orthorhombic MgSrBaAs<sub>2</sub> (space group #36), at T = 600 K | r²SCAN+rVV10 | 50% thermal conductivity accumulation frequency at 100 nm grain size 44 cm^-1 | 90% thermal conductivity accumulation frequency at 100 nm grain size 107 cm^-1
rhombohedral GeAs (germanium arsenide) (space group #160), at T = 300 K | r²SCAN+rVV10 | 50% thermal conductivity accumulation frequency at 100 nm grain size 77 cm^-1 | 90% thermal conductivity accumulation frequency at 100 nm grain size 120 cm^-1
orthorhombic Ga<sub>2</sub>InN<sub>3</sub> (space group #36), at T = 300 K | r²SCAN | 50% thermal conductivity accumulation frequency at 100 nm grain size 132 cm^-1 | 90% thermal conductivity accumulation frequency at 100 nm grain size 230 cm^-1
trigonal HfInSbO<sub>6</sub> (space group #163), at T = 300 K | r²SCAN | 50% thermal conductivity accumulation frequency at 100 nm grain size 84 cm^-1 | 90% thermal conductivity accumulation frequency at 100 nm grain size 282 cm^-1
half-Heusler PtTbSb, at T = 600 K | r²SCAN | 50% thermal conductivity accumulation frequency at 100 nm grain size 64 cm^-1 | 90% thermal conductivity accumulation frequency at 100 nm grain size 146 cm^-1
Sr2Ag(PO4)2 (space group C2/m), at 300 K | r²SCAN | 50% thermal conductivity accumulation frequency at 100 nm grain size 64 cm^-1 | 90% thermal conductivity accumulation frequency at 100 nm grain size 214 cm^-1
orthorhombic ZrAg<sub>2</sub>Cs<sub>2</sub>Te<sub>4</sub> (space group #21), at T = 300 K | r²SCAN+rVV10 | 50% thermal conductivity accumulation frequency at 100 nm grain size 27 cm^-1 | 90% thermal conductivity accumulation frequency at 100 nm grain size 60 cm^-1
MgRuO4 (space group P2/c), at 600 K | r²SCAN | 50% thermal conductivity accumulation frequency at 100 nm grain size 102 cm^-1 | 90% thermal conductivity accumulation frequency at 100 nm grain size 285 cm^-1
rhombohedral PtBaF (space group #166), at T = 300 K | r²SCAN | 50% thermal conductivity accumulation frequency at 100 nm grain size 60 cm^-1 | 90% thermal conductivity accumulation frequency at 100 nm grain size 114 cm^-1
Zr2N2Se (space group P63/mmc), at 300 K | r²SCAN | 50% thermal conductivity accumulation frequency at 100 nm grain size 121 cm^-1 | 90% thermal conductivity accumulation frequency at 100 nm grain size 221 cm^-1
orthorhombic CoMg<sub>3</sub>O<sub>4</sub> (space group #65), at T = 300 K | r²SCAN+U | 50% thermal conductivity accumulation frequency at 100 nm grain size 213 cm^-1 | 90% thermal conductivity accumulation frequency at 100 nm grain size 401 cm^-1
monoclinic In<sub>3</sub>AsTe<sub>3</sub> (space group #8), at T = 600 K | r²SCAN+rVV10 | 50% thermal conductivity accumulation frequency at 100 nm grain size 37 cm^-1 | 90% thermal conductivity accumulation frequency at 100 nm grain size 63 cm^-1
MgHfIrAl (space group F-43m), at 600 K | r²SCAN | 50% thermal conductivity accumulation frequency at 100 nm grain size 71 cm^-1 | 90% thermal conductivity accumulation frequency at 100 nm grain size 130 cm^-1
orthorhombic Ca<sub>2</sub>Sb<sub>2</sub>O<sub>7</sub> (calcium pyroantimonate) (space group #74), at T = 300 K | r²SCAN | 50% thermal conductivity accumulation frequency at 100 nm grain size 98 cm^-1 | 90% thermal conductivity accumulation frequency at 100 nm grain size 408 cm^-1
monoclinic NbMnBa<sub>2</sub>O<sub>6</sub> (space group #15), at T = 300 K | r²SCAN+U | 50% thermal conductivity accumulation frequency at 100 nm grain size 73 cm^-1 | 90% thermal conductivity accumulation frequency at 100 nm grain size 257 cm^-1
monoclinic SrRuO<sub>3</sub> (SRO) (space group #11), at T = 600 K | r²SCAN | 50% thermal conductivity accumulation frequency at 100 nm grain size 96 cm^-1 | 90% thermal conductivity accumulation frequency at 100 nm grain size 285 cm^-1
Cu3TaTe2S2 (space group Cmm2), at 600 K | r²SCAN | 50% thermal conductivity accumulation frequency at 100 nm grain size 41 cm^-1 | 90% thermal conductivity accumulation frequency at 100 nm grain size 64 cm^-1
cubic Be<sub>17</sub>Ca<sub>12</sub>O<sub>29</sub> (space group #216), at T = 600 K | r²SCAN | 50% thermal conductivity accumulation frequency at 100 nm grain size 77 cm^-1 | 90% thermal conductivity accumulation frequency at 100 nm grain size 164 cm^-1
rhombohedral RhFeSr<sub>3</sub>O<sub>6</sub> (space group #167), at T = 600 K | r²SCAN+U | 50% thermal conductivity accumulation frequency at 100 nm grain size 86 cm^-1 | 90% thermal conductivity accumulation frequency at 100 nm grain size 265 cm^-1
cubic Sc<sub>2</sub>Ni<sub>2</sub>O<sub>7</sub> (space group #227), at T = 300 K | r²SCAN+U | 50% thermal conductivity accumulation frequency at 100 nm grain size 125 cm^-1 | 90% thermal conductivity accumulation frequency at 100 nm grain size 383 cm^-1
rhombohedral ordered Mg<sub>0.5</sub>Hg<sub>0.5</sub>O (space group #166), at T = 300 K | r²SCAN | 50% thermal conductivity accumulation frequency at 100 nm grain size 110 cm^-1 | 90% thermal conductivity accumulation frequency at 100 nm grain size 270 cm^-1
hexagonal CuLa<sub>3</sub>SiS<sub>7</sub> (space group #173), at T = 300 K | r²SCAN | 50% thermal conductivity accumulation frequency at 100 nm grain size 46 cm^-1 | 90% thermal conductivity accumulation frequency at 100 nm grain size 121 cm^-1